- ScNi2Te3 (P2_1/m, #11): r²SCAN+rVV10 volume of the conventional unit cell 286.8 Å³, number of atoms in the cell 12, volume per atom 23.90 Å³